{"formula": "orthorhombic ScMgZr2", "sg": "Pmm2", "xc": "r2SCAN", "energy above hull [meV/atom]": 78, "cohesive energy [eV/atom]": 4.24, "states at Fermi level [per eV per atom]": 0.79, "unenhanced Sommerfeld coefficient [mJ/(mol K²)]": 7.44, "density [g/cm³]": 4.47}
{"formula": "orthorhombic Fe3Al2B2", "sg": "Cmmm", "xc": "r2SCAN", "energy above hull [meV/atom]": 29, "cohesive energy [eV/atom]": 5.06, "states at Fermi level [per eV per atom]": 0.34, "unenhanced Sommerfeld coefficient [mJ/(mol K²)]": 5.60, "density [g/cm³]": 5.77}